Computed values

Task: estimate the r²SCAN+U result for Sr₆BiFe(BO₃)₆ (space group R-3).
Answer: C11 129 GPa, C12 45.4 GPa, C13 58.5 GPa, C33 187 GPa, C44 44.4 GPa and C14 -2.8 GPa

Task: estimate the TM result for a Sr substitutional on Ba in BaC₂ (space group C2/c) (1 out of 8).
Answer: computed widest gap in the density of states around E_F 2.199 eV and computed energy of the lowest unoccupied state relative to the highest occupied state 2.199 eV

Q: What does RPA+ on HSE06's orbitals give for migration of the Ar interstitial in Ge (diamond-cubic, q=0) (remark: The program warned of gap_may_close)?
A: The migration energy E_m for 3D transport is 1.31 eV.

Q: What does r²SCAN+U+rVV10 give for fresnoite-type (NH₄)₂V₃O₈?
A: The principal EFG component V_zz at the N site is -0.55 ×10²¹ V/m², the η of the EFG at N is 0.22, the magnitude of e²qQ/h at the N site is 0.272 MHz and the N NQR frequency ν_NQR (highest line) is 0.219 MHz.